Simulation summary

formula; space group; method; result
LuSbO4; I4_1/amd; DFT (PBEsol); "elastic tensor component C44 55.18 GPa; Voigt-Reuss-Hill Poisson ratio ν_VRH 0.348; v_L (polycrystal) 5.332 km/s; transverse wave speed c_T in a polycrystalline solid 2.576 km/s; elastic Debye temperature θ_D 356.6 K"
Mo2CoPt; I4/mmm; PET-OMat-S (machine-learned potential); "elastic tensor component C44 152.2 GPa; ω_max(Γ) of the simulation cell 227.8 cm-1; Voigt-Reuss-Hill Poisson ratio ν_VRH 0.304"
RbMg2Zn2Bi3; R-3m; PET-MAD-S 1.6 (machine-learned potential); "elastic tensor component C44 14.92 GPa; Voigt-Reuss-Hill Poisson ratio ν_VRH 0.232; v_L (polycrystal) 2.959 km/s; transverse wave speed c_T in a polycrystalline solid 1.747 km/s; elastic Debye temperature θ_D 183.5 K"
LaB2C; R-3m; MACE-MPA-0 (machine-learned potential); "elastic tensor component C44 53.51 GPa; Voigt-Reuss-Hill Poisson ratio ν_VRH 0.270; v_L (polycrystal) 6.801 km/s; transverse wave speed c_T in a polycrystalline solid 3.820 km/s; elastic Debye temperature θ_D 541.0 K"